Formula; Space group; Theory; Density of states effective mass for electrons m_de with the HSE06 hybrid functional [m₀]
ZnBe5Te6; P3m1, #156; HSE06 with spin-orbit coupling where it matters, at 300 K; 1.78